bismuth disulfide (C2/m, no. 12), hole transport | r2SCAN + SOC (remark: The undoped crystal's own electrons and holes change the coefficient by 10 μV/K or more up to 10¹⁸ per cm³ at 900 K, and the second set's often at heavier doping and lower temperature too. Those values hang on the gap, and on giving electrons and holes the same relaxation time. r2SCAN usually makes a gap too narrow. HSE06 gives these bands a gap of 1.23 eV) | Seebeck coefficient (1e+18 cm⁻³ doping, 300 K): 524 μV K⁻¹ | Seebeck coefficient (1e+19 cm⁻³ doping, 300 K): 331 μV K⁻¹ | Seebeck coefficient (1e+20 cm⁻³ doping, 300 K): 171 μV K⁻¹ | Seebeck coefficient (1e+21 cm⁻³ doping, 300 K): 53 μV K⁻¹